Na3Cu2Te3 (space group C2/m) / r²SCAN+rVV10 / unit-cell volume (32 atoms): 764.8 Å³
CaSiN<sub>2</sub> (space group I-42d) / r²SCANh / unit cell volume (Z = 4): 190.7 Å³
Ruddlesden-Popper Sr2TiO4 (space group I4/mmm) / PBEsol / unit-cell volume: 188.1 Å³ / number of atoms in the cell: 14
HfZr3O8 (space group P-4m2) / MACE-MPA-0 (machine-learned potential) / conventional cell volume (12 atoms): 139.8 Å³
CdYCu (space group P-62m) / OFR2 / unit-cell volume (Z = 3): 181.6 Å³
Tl<sub>2</sub>MoO<sub>6</sub> (space group Aea2) / r²SCAN / cell volume V: 482.8 Å³ / number of formula units Z: 4
Mg<sub>2</sub>HgCdTe<sub>4</sub> (space group P3m1) / PBEsol / cell volume: 271.6 Å³ / number of formula units Z: 1 / volume per atom: 33.95 Å³
LiHfPtIn (space group F-43m) / r²SCAN / conventional cell volume (16 atoms): 269.9 Å³ / volume per atom: 16.87 Å³
InGa<sub>2</sub>AlAs<sub>4</sub> (space group I-42m) / sX-LDA / unit-cell volume: 372.8 Å³ / number of formula units Z: 2
Tl2S (space group Fd-3m) / r²SCAN+rVV10 / volume of the unit cell (Z = 16): 1439 Å³ / volume per atom: 29.97 Å³
TaTi<sub>3</sub>C<sub>4</sub> (space group Cmmm) / HSE06 / cell volume V (16 atoms): 164.0 Å³ / volume per atom: 10.25 Å³
PtGaSi (space group P4/nmm) / SevenNet-0 (machine-learned potential) (remark: doubtful: it relaxed to a cell whose proportions differ from the given one's by over 8%) / unit cell volume: 102.0 Å³ / number of formula units Z: 2
NiPt (space group Pm-3m) / r²SCAN / unit-cell volume: 25.89 Å³ / number of atoms in the cell: 2 / volume per atom: 12.95 Å³
rock-salt InN (space group Fm-3m) / LDA / conventional cell volume (8 atoms): 97.35 Å³
YNbO4 (space group P21) / MACE-MPA-0 (machine-learned potential) / cell volume V (12 atoms): 150.4 Å³ / volume per atom: 12.54 Å³
RaSr<sub>5</sub>O<sub>6</sub> (space group C2/m) / r²SCAN / volume of the unit cell: 437.0 Å³ / number of atoms in the cell: 24